Simulation summary

Formula & Functional & Remark & Harmonic cV at 500 K [J/(g K)] & Harmonic cV at 600 K [J/(g K)] \\
\hline
amorphous Ba-doped Al2O3 (21 cation % Ba) & r²SCAN+rVV10 & a learned potential made the glass & 0.699 & 0.732 \\
amorphous antimony-tellurium-selenium (17 at.% Sb, 47 at.% Te and 36 at.% Se) & r²SCAN+rVV10 & a learned potential made the glass & 0.226 & 0.227 \\